Computed values

G0W0 from r2SCAN gives BiTeO4 [Cc] a theoretical minimum direct gap minus fundamental gap from G0W0, excluding exciton binding of 0.07 eV.